First-principles data

With r2SCAN+rVV10, we obtain for YBiO2Br2 (space group P4mm) a magnetic moment of 0.00 μB/formula unit.
With r2SCAN+rVV10, we obtain for α-CsSO2F (space group Pnma) a magnetic moment of 0.00 μB/formula unit.